Calculated properties

formula; symmetry; method; result
tetragonal Ag4 Au1 O4; I4/m, no. 87; r2SCAN meta-GGA; "Ag quadrupolar asymmetry parameter η_Q 0.70; zz component of the O electric-field-gradient tensor in its principal axis system -9.90 ×10²¹ V/m²; O quadrupolar asymmetry parameter η_Q 0.73; magnitude of the O quadrupole coupling constant 6.13 MHz; highest pure quadrupole resonance frequency of oxygen 1.70 MHz"
tetragonal Fe2 Ni1 Pt9; P4/mmm, no. 123; r2SCAN meta-GGA; "Fe quadrupolar asymmetry parameter η_Q 0.00; zz component of the Ni electric-field-gradient tensor in its principal axis system -9.78 ×10²¹ V/m²; Ni quadrupolar asymmetry parameter η_Q 0.00; magnitude of the Ni quadrupole coupling constant 38.3 MHz; highest pure quadrupole resonance frequency of nickel 19.2 MHz"
Hf2Ir3Al; P63/mmc; r2SCAN meta-GGA; "Hf quadrupolar asymmetry parameter η_Q 0.00; zz component of the Al electric-field-gradient tensor in its principal axis system -2.86 ×10²¹ V/m²; Al quadrupolar asymmetry parameter η_Q 0.00"
Cu2FeSnS4; P-42m; r2SCAN meta-GGA; "Sn quadrupolar asymmetry parameter η_Q 0.00; zz component of the S electric-field-gradient tensor in its principal axis system 10.4 ×10²¹ V/m²; S quadrupolar asymmetry parameter η_Q 0.00; magnitude of the S quadrupole coupling constant 17.5 MHz; highest pure quadrupole resonance frequency of sulfur 8.74 MHz"
TaCu3Po4; P-43m; r²SCAN+rVV10; Po quadrupolar asymmetry parameter η_Q 0.00
rhombohedral Cl6 Li2 Re1; R-3, no. 148; r²SCAN+rVV10; "Cl quadrupolar asymmetry parameter η_Q 0.05; magnitude of the Cl quadrupole coupling constant 27.2 MHz; highest pure quadrupole resonance frequency of chlorine 13.6 MHz"
cubic F6 Mn1 Tl2 Zn1; Fm-3m, no. 225; r²SCAN+U; "Mn quadrupolar asymmetry parameter η_Q 0.00; magnitude of the Mn quadrupole coupling constant 0.089 MHz; highest pure quadrupole resonance frequency of manganese 0.027 MHz; zz component of the F electric-field-gradient tensor in its principal axis system 7.54 ×10²¹ V/m²; F quadrupolar asymmetry parameter η_Q 0.00"
cubic Cs1 F6 Ni2; Fd-3m, no. 227; r²SCAN+U; F quadrupolar asymmetry parameter η_Q 0.26
hexagonal Ga1 Pt1 Zr1; P-62c, no. 190; r2SCAN meta-GGA; "Zr quadrupolar asymmetry parameter η_Q 1; magnitude of the Zr quadrupole coupling constant 21.7 MHz; highest pure quadrupole resonance frequency of zirconium 5.73 MHz; zz component of the Ga electric-field-gradient tensor in its principal axis system 3.17 ×10²¹ V/m²; Ga quadrupolar asymmetry parameter η_Q 0.90"
cubic Ir1 La1 Si1; P2_13, no. 198; r2SCAN meta-GGA; "La quadrupolar asymmetry parameter η_Q 0.00; zz component of the Si electric-field-gradient tensor in its principal axis system 4.68 ×10²¹ V/m²; Si quadrupolar asymmetry parameter η_Q 0.00"
tetragonal Al1 Au1 Hf2; P4/mmm, no. 123; r2SCAN meta-GGA; "Hf quadrupolar asymmetry parameter η_Q 0.00; zz component of the Al electric-field-gradient tensor in its principal axis system -2.68 ×10²¹ V/m²; Al quadrupolar asymmetry parameter η_Q 0.00"
orthorhombic Ni2 Pt1 Si1; Fmmm, no. 69; r2SCAN meta-GGA; Si quadrupolar asymmetry parameter η_Q 0.94